Simulation summary

AlCdMgBiTe2 (space group Imm2, orthorhombic) / G0W0@r2SCAN, with spin-orbit coupling where it matters, at 300 K / density-of-states mass of the holes by G0W0: 1.18 mₑ